compound & symmetry & method & paramagnetic Curie temperature θ$_{p}$ [K] \\
\hline
MnZr$_{6}$Cl$_{15}$ & Im-3m, No. 229 & r2SCAN & 156 \\
MnSnWO$_{6}$ & P-31c, No. 163 & r2SCAN+U & -11 \\
Na3Ni3AsO8 & P-1 & r2SCAN+U & 20 \\
C$_{4}$H$_{6}$CoO$_{6}$ & P2$_{1}$/c, No. 14 & r2SCAN+U+rVV10 & -26 \\
Fr2RhO3 & Cmcm & r2SCAN+rVV10 & -5.2 \\
V4SnGeN2 & P-6m2 & r2SCAN & -658 \\
KNiPO$_{4}$ (potassium nickel phosphate) & R-3, No. 148 & r2SCAN+U & -21 \\
Sc$_{3}$FeCo$_{2}$ & P4/mmm, No. 123 & r2SCAN & 1060 \\
K$_{2}$BaMnV$_{2}$O$_{8}$ & P-3m1, No. 164 & r2SCAN+U & 8.8 \\
Ti$_{2}$Cu$_{2}$Al & P4$_{2}$/mnm, No. 136 & r2SCAN & 134 \\
CrTa$_{2}$O$_{5}$N & Pmn2$_{1}$, No. 31 & r2SCAN+U & -16 \\
InGaVF$_{6}$ & P312, No. 149 & r2SCAN+U & -2.0 \\